Simulation summary

r2SCAN predicts that Ba2ScInSnO3 in P4/nmm has a unit-cell volume of 332.2 Å³ and a number of atoms in the cell of 16. LC-ωPBE gives Ga4PAs2Sb in I-4 a volume of the conventional unit cell of 357.3 Å³, a number of atoms in the cell of 16 and a volume per atom of 22.33 Å³. rev-vdW-DF2 gives WN2H in P3m1 a unit-cell volume (Z = 1) of 39.44 Å³ and a volume per atom of 9.860 Å³. revTPSS predicts that ZnO in Pm-3m has a cell volume (Z = 1) of 18.56 Å³.